We ran r2SCAN on Ti2MoPd in Fm-3m and found that its position of the reflectivity dip is 600 nm and its dip reflectivity R_dip is 54 %.